First-principles data

Electrons in the conduction band of Ba3SrSn2 [Ibam] was studied in r2SCAN with spin–orbit coupling (remark: The undoped crystal's own electrons and holes change the coefficient by 10 μV/K or more up to 10¹⁸ per cm³ at 300 K, up to 10¹⁹ at 600 K and up to 10²⁰ at 900 K, and the second set's often at heavier doping and lower temperature too. Those values, of which some even have their sign reversed, hang on the gap, and on giving electrons and holes the same relaxation time. r2SCAN usually makes a gap too narrow), where its Seebeck coefficient at 300 K and a carrier concentration of 1e+18 cm⁻³ equals -286 μV/K, its Seebeck coefficient at 300 K and a carrier concentration of 1e+19 cm⁻³ equals -158 μV/K and its Seebeck coefficient at 300 K and a carrier concentration of 1e+20 cm⁻³ equals -134 μV/K.
Within DFT (r2SCAN), BaMg3Ga2 [C2/m] is found to have an interband ε2 at 3 eV of 14 and an interband ε2 at 5 eV of 3.1.